Calculated properties

r2SCAN+rVV10 predicts that neutral V_Ag in Ag1 Ni4 Zr1 in F-43m (24-atom cell, chemical potentials of the pure elements) has a ΔEf of 1.8 eV.